monoclinic Rb2KPuCl6 (space group P21/c) / r2SCAN+U / unit cell volume 679.0 Å³ / number of atoms in the cell 20
tetragonal Mg2Co2Ge (space group P4/mbm) / r²SCAN / unit-cell volume 150.7 Å³ / number of atoms in the cell 10 / volume per atom 15.07 Å³
orthorhombic TaRuIrCo (space group Pmmm) / MACE-MPA-0 (machine-learned potential) / cell volume V 56.46 Å³ / number of formula units Z 1 / volume per atom 14.11 Å³
monoclinic Zn4S3Te (space group Cm) / Stillinger-Weber (force field) / conventional cell volume 355.2 Å³ / number of formula units Z 2
tetragonal zinc acetylide (space group P42/mnm) / r²SCAN / conventional cell volume 73.74 Å³ / number of atoms in the cell 6
hexagonal krypton (space group P63/mmc) / SCAN+rVV10 / unit cell volume (2 atoms) 85.08 Å³
HfZr2O6 (space group P-3m1) / r²SCAN / unit-cell volume (9 atoms) 98.27 Å³
tetragonal barium iron tantalate (space group P4/mmm) / LDA / cell volume V 126.2 Å³ / number of atoms in the cell 10 / volume per atom 12.62 Å³